Ag2 Cu3 in No. 129
functional: r²SCAN
magnetic moment: 0.00 μB/formula unit

BiScS3 in P21/m
functional: r²SCAN
magnetic moment per formula unit: 0.00 μB

Ge1 Mn1 Y1 in No. 62
functional: r²SCAN
total spin moment: 0.00 μB/formula unit

tetragonal Ruddlesden–Popper Ca3Mn2O7
functional: LDA
remark: not the ground state
net magnetic moment: 5.94 μB per formula unit

In5Pb2Te2 in P4/nmm
functional: r2SCAN+rVV10
total magnetic moment: 0.00 μB per formula unit

Nb4 Ru5 Sn4 in No. 215
functional: r²SCAN
magnetic moment: 0.00 μB per formula unit

La2Mn3ZnGe4 in P-4m2
functional: BEEF-vdW
remark: other calculations of this phase find no net moment
magnetic moment: 7.36 μB per formula unit

KInMo2O8 in P-3m1
functional: r²SCAN
total magnetic moment per formula unit: 0.00 μB

NiP in Cmc21
functional: PBE
magnetic moment: 0.00 μB/formula unit

ReB in Cmcm
functional: PBE
total spin moment: 0.00 μB per formula unit

Sc4 Se3 Tl1 in No. 194
functional: r²SCAN
total spin moment: 0.00 μB per formula unit

Cr5 F18 Li3 Nb1 in No. 150
functional: r2SCAN+U
remark: the magnetic order is undecided
magnetic moment: 8.00 μB per formula unit

Ga1 Mg2 O6 Sb1 in No. 146
functional: r2SCAN+rVV10
total magnetic moment per formula unit: 0.00 μB

Co2 Hf3 in No. 12
functional: r²SCAN
M_tot: 0.29 μB per formula unit

Fe21 Ga9 O40 in No. 5
functional: r2SCAN+U
remark: the magnetic order is undecided
total magnetic moment: 85.00 μB/formula unit

Mn3Ni3AsP2 in P-6
functional: PBE
remark: another spin order may be lower
net moment: 7.14 μB/formula unit

Pt2 Si3 in No. 194
functional: PBEsol
magnetic moment: 0.00 μB per formula unit

Fe1 Rb1 S2 in No. 15
functional: PBEsol
magnetic moment: 0.00 μB per formula unit

Mg1 Pd1 Sr1 in No. 62
functional: r²SCAN
total magnetic moment per formula unit: 0.00 μB

ZnPa2O6 in P-31m
functional: r2SCANh
total spin moment per formula unit: 0.00 μB

SnP in I4mm
functional: r²SCAN
total magnetic moment: 0.00 μB per formula unit

Fe1 La2 O6 Sc1 in No. 123
functional: AM05
remark: another spin order may be lower
magnetic moment: 2.27 μB per formula unit

C16H24I4CuN2 in C2
functional: PBEsol+SOC
remark: another spin order may be lower
total magnetic moment: 0.98 μB per formula unit

Cd1 S5 Zn4 in No. 82
functional: r2SCAN+rVV10
magnetic moment: 0.00 μB/formula unit

Mg2 P3 Sb1 Sn2 in No. 5
functional: r2SCANh
magnetic moment per formula unit: 0.00 μB

B2 Ge1 Mn1 O6 in No. 148
functional: r2SCAN+U
magnetic moment per formula unit: 0.00 μB

CuGa2Cl8 in P21/c
functional: r2SCAN+rVV10
total magnetic moment: 1.00 μB/formula unit

SbO(AsO4) in C2/c
functional: r²SCAN
total magnetic moment: 0.00 μB per formula unit

Ce1 Lu1 O6 Pa1 in No. 44
functional: r2SCAN+U
net moment per formula unit: 0.00 μB

Co1 Ir1 Ru1 in No. 156
functional: PBEsol
remark: not the ground state
total spin moment: 1.30 μB/formula unit

Ag2MnInSe4 in I-4
functional: r2SCAN+rVV10
net moment per formula unit: 4.0 μB

grattarolaite (Fe3O3(PO4))
functional: r2SCAN+U
magnetic moment per formula unit: 0.00 μB